Computed values

According to r2SCAN, HgMg₃S₄ (space group P3̄m1, #164) has a volume of 20.3 Å³/atom.
According to PET-OMAD-S+D3(BJ) (machine-learned potential), Ag2HgSnSe2S2 (space group C2) has a volume of 24.6 Å³/atom.